[r2SCAN+rVV10] HgTaI6 in C2/m: atomic volume = 39 Å3/atom
[DFT-r2SCAN] Sr₂RhIr₃Sn₄ in No. 115: principal EFG component Vzz at the Sr site = 2.20 ×10²¹ V/m², asymmetry parameter of the electric field gradient at Sr = 0.32, Sr quadrupolar coupling magnitude = 16.2 MHz, highest Sr NQR frequency = 2.68 MHz, asymmetry parameter of the electric field gradient at Rh = 0.00
[MACE-MPA-0 (machine-learned potential)] SnHfO₃ in No. 160: bulk elastic modulus = 125 GPa
[r2SCAN+rVV10 with HSE06 band edges] K₃AlP₂ in No. 2, Sm at the K position (Sm_K), 2i site, fractional coordinates 0.16, 0.08, 0.81, growth regime where this defect forms most readily: formation energy with the Fermi level at midgap = 1.15 eV
[DFT-r2SCAN] Pd2InSb in P21/c: calculated band gap Eg = 0.0 eV
[DFT-HSE06] ZnAl₂VO₆ in No. 15: largest magnitude of the magnetisation integrated over one V-centred atomic sphere = 0.74 Bohr magnetons
[DFT-HSE06] melilite-type Ba₂ZnGe₂O₇: calculated band gap Eg = 5.0 eV
[optB86b-vdW] TeSe₂ in No. 5, uniaxial strain ε = +1.6% along [010] (remark: doubtful: it relaxed to a cell whose proportions differ from the given one's by over 8%): softest optical mode frequency at q = 0 (negative if unstable) = 99.15 1/cm